Simulation summary

Formula & Theory & Remark & Electron Schottky barrier [eV] & Hole Schottky barrier [eV] \\
\hline
Pm-3m TiIr3(110) on F-43m ThNiSn(110) & r²SCAN+rVV10 with HSE06 band edges & this method failed a lab check: a barrier's change between two metals on one substrate & 0.06 & 0.17 \\